First-principles data

UPoO [P4/nmm, No. 129]
functional: r²SCAN+rVV10
site-resolved magnetic moment (U): 1.77 μB
site-resolved magnetic moment (Po): -0.09 μB
site-resolved magnetic moment (O): -0.05 μB

MnPrSi [P4/nmm, No. 129]
functional: PBEsol
V/N: 18 Å³ per atom

FeSi3 [Imma, No. 74]
functional: r2SCAN
ΔHf: -0.1 eV/atom

CaAgScF6 [P42nm]
functional: r2SCAN
square root of the per-axis mean-square displacement (MSD) of Ag at 298 K: 0.153 angstrom
square root of the per-axis mean-square displacement (MSD) of Ca at 298 K: 0.115 angstrom
square root of the per-axis mean-square displacement (MSD) of Sc at 298 K: 0.105 angstrom
square root of the per-axis mean-square displacement (MSD) of F at 298 K: 0.160 angstrom